Calculated properties

## Fe3O6Rb5 (I-42d)
r2SCAN+U and HSE06 results
highest piezoelectric harvester figure of merit: 0.12 GPa